{"compound": "Rb2CuSbCl6", "space_group": "Fm-3m", "method": "PET-MAD-S 1.6 (machine-learned potential)", "volume of the unit cell (Z = 4) [Å³]": 1091, "volume per atom [Å³]": 27.27}
{"compound": "C5H5F5O2Zn", "space_group": "P-1", "method": "r2SCAN+rVV10", "volume of the unit cell [Å³]": 749.5, "number of formula units Z": 4, "volume per atom [Å³]": 10.41}